First-principles data

r2SCAN+rVV10 with HSE06 band edges gives MoSi2N4 on MoSSe (remark: this method failed a lab check: barrier for holes) a hole barrier from the lower sheet into the upper of 0.439 eV.
Boltzmann equation in r2SCAN+U gives K₂TiO₃ in Cmcm a share of the lattice thermal conductivity that is tunnelling between modes at 300 K by the Boltzmann equation in r2SCAN+U of 19.34 %, a ratio of the best direction's lattice thermal conductivity to the worst's at 300 K by the Boltzmann equation in r2SCAN+U of 4.00, a lattice thermal conductivity in its worst direction at 300 K by the Boltzmann equation in r2SCAN+U of 1.09 W/(m K), a mean width of the phonons, as a share of their frequency, at 300 K by the Boltzmann equation in r2SCAN+U of 7.13 % and a mean lattice thermal conductivity at 300 K by the Boltzmann equation in r2SCAN+U of 2.27 W/(m K).
r2SCAN+rVV10 with HSE06 band edges gives Fd-3m La2Zr2O7(110) on F-43m GaP(110) a valence offset (film less substrate) of -2.64 eV and a conduction offset (film less substrate) of 0.69 eV.
r2SCAN predicts that pirquitasite (Ag₂ZnSnS₄) in I4̄ has a mean phonon frequency (Ag) of 67 cm-1, a mean phonon frequency (Zn) of 142 cm-1, a mean phonon frequency (Sn) of 143 cm-1 and a mean phonon frequency (S) of 250 cm-1.
r2SCAN gives BiHfIrO₆ in P3̄1c (at 600 K) a frequency below which heat is carried in 100 nm grains (50%) of 47 cm-1 and a frequency below which heat is carried in 100 nm grains (90%) of 321 cm-1.
r2SCAN+rVV10 gives a-In-Sn-Zn-O (cation ratio In:Sn:Zn = 37:34:29) (remark: a learned potential made the glass) a mean Born charge (In) of 3.29 e, a mean Born charge (O) of -2.10 e, a mean Born charge (Sn) of 3.99 e and a mean Born charge (Zn) of 2.19 e.
r2SCAN gives NaY(BH₄)₄ in C222₁ an electron density of states mass of 2.4 m_e, an effective density of conduction states at 300 K of 9.5e+19 per cm³, a distance to the next conduction band of 0.00 eV, a hole mass of 6.1 m_e, a hole density of states mass of 14 m_e and an effective density of valence states at 300 K of 1.3e+21 per cm³.
r2SCAN + spin-orbit coupling gives K2TlScF6 in R-3 a r2SCAN gap with the coupling of 5.01 eV.